amorphous tin-oxygen (33.3 at.% Sn and 66.7 at.% O), C dopant on an O site, averaged over sites by DFT-HSE06 (remark: this method failed its lab check; a learned potential made the glass; only 1 of 6 sites gave a value) => effective electron–electron correlation energy U (charge state +1) -0.90 eV